Simulation summary

| crystal | symmetry | method | result |
|---|---|---|---|
| ordered Mg0.75Zn0.25O | Imm2 | PBEsol | unit cell volume (16 atoms) 178.0 Å³ |
| CoGa2V | P4/mmm | r2SCAN | conventional cell volume 51.04 Å³; number of formula units Z 1; volume per atom 12.76 Å³ |
| Fe2GaIrO6 | R3 | r2SCAN+U | unit cell volume (hexagonal axes, 30 atoms) 307.5 Å³; volume per atom 10.25 Å³ |
| AsBiPb2Rb2 | P3m1 | r2SCAN | volume of the conventional unit cell (6 atoms) 235.2 Å³ |
| zinc-blende CdS | F-43m | r2SCAN+D3(BJ) | conventional cell volume 200.9 Å³; number of formula units Z 4 |
| Ti2S2SeTe | P3m1 | r2SCAN+rVV10+SOC | unit cell volume (6 atoms) 130.8 Å³ |
| CaGaNi2Si | I4mm | PET-OMat-S (machine-learned potential) | unit cell volume (10 atoms) 162.0 Å³ |
| GaHfPd4Zn2 | P4/mmm | r2SCAN | conventional cell volume 121.0 Å³; number of formula units Z 1 |